Simulation summary

At the r2SCAN level, InGa7N8 (space group Cm) shows a cell volume V (32 atoms) of 379.5 Å³.
According to LDA, In2TeSe (space group P4/mmm) has a cell volume V (4 atoms) of 105.2 Å³.
At the r2SCAN level, Li2MnZr6Cl15 (space group I4/mmm) shows a cell volume V of 1122 Å³ and a number of formula units Z of 2.
At the PBEsol level, Cu2Se (space group Pn-3m) shows a cell volume V of 136.5 Å³ and a number of atoms in the cell of 6.
According to r2SCAN+rVV10, GaC3N5 (space group P2/m) has a cell volume V of 978.5 Å³ and a number of formula units Z of 8.
According to PBE, GaSb has a cell volume V (Z = 4) of 242.4 Å³ and a volume per atom of 30.30 Å³.
At the PBEsol level, pyrite-type OsSe2 shows a cell volume V of 209.2 Å³, a number of formula units Z of 4 and a volume per atom of 17.43 Å³.
At the r2SCAN level, NbMnPd6 (space group P4/mmm) shows a cell volume V of 120.6 Å³, a number of atoms in the cell of 8 and a volume per atom of 15.07 Å³.
According to CHGNet 0.3.0 (machine-learned potential), Co3Ge (space group I4/mmm) has a cell volume V (Z = 2) of 89.52 Å³.
At the SCAN+rVV10 level, AuSn2Sb (space group R-3m) shows a cell volume V (hexagonal axes) of 300.0 Å³, a number of atoms in the cell of 12 and a volume per atom of 25.00 Å³.
At the r2SCAN+rVV10 level, CaGa2Te4 (space group I-4) shows a cell volume V (14 atoms) of 459.5 Å³.
At the r2SCAN level, MgZn3O4 (space group P-43m) shows a cell volume V (8 atoms) of 94.56 Å³.
According to PBEsol, Hg2MgZnSe4 (space group C2) has a cell volume V (16 atoms) of 423.2 Å³.
At the r2SCAN level, tetragonal SiS2 shows a cell volume V of 268.4 Å³ and a number of formula units Z of 4.
According to r2SCAN+rVV10, W3O6(P2O7) (space group P-62m) has a cell volume V (36 atoms) of 504.0 Å³.
At the MACE-MPA-0 (machine-learned potential) level, MgSbTe2Br (space group C2/m) shows a cell volume V of 676.3 Å³ and a number of formula units Z of 4.
At the r2SCAN level, ZnMnS2 (space group P3m1) shows a cell volume V of 245.5 Å³, a number of atoms in the cell of 12 and a volume per atom of 20.46 Å³.
According to HSE06, Mo3Co (space group Pm-3n) (remark: doubtful) has a cell volume V (8 atoms) of 116.4 Å³.
At the r2SCAN level, Mo2GaC MAX phase (space group P63/mmc) shows a cell volume V of 105.9 Å³ and a number of formula units Z of 2.
According to PBEsol, Mg3HgTe4 (space group P-43m) has a cell volume V of 269.4 Å³ and a number of formula units Z of 1.
At the r2SCAN+rVV10 level, Tl2ReBr6 (space group P-1) shows a cell volume V (9 atoms) of 271.8 Å³ and a volume per atom of 30.20 Å³.
According to r2SCAN, CaMg3Si4O12 (space group C2) has a cell volume V of 433.2 Å³, a number of formula units Z of 2 and a volume per atom of 10.83 Å³.
According to PBEsol, Zr2InAl (space group P4/mmm) has a cell volume V (4 atoms) of 79.95 Å³ and a volume per atom of 19.99 Å³.
At the PBE level, double perovskite Ca3TeO6 shows a cell volume V of 267.8 Å³ and a number of formula units Z of 2.